Calculated properties

- Cs2NaTaTeSe3 [Cm]: r²SCAN nearest-neighbor distance averaged over Se atoms 2.399 Å, nearest-neighbor distance averaged over Te atoms 2.653 Å